{"compound": "ScZnBi", "space_group": "I4/mmm, No. 139", "system": "in the TiZnBi lattice", "method": "r2SCAN meta-GGA", "average nearest-neighbour interatomic distance [Å]": 2.808, "average Sc-site bond length (12 nearest neighbors) [Å]": 2.960}
{"compound": "CsNaPbO3", "space_group": "C2/c, No. 15", "system": "(1 0 -1) slab", "method": "r²SCAN+rVV10", "specific surface energy [J/m2]": 0.64}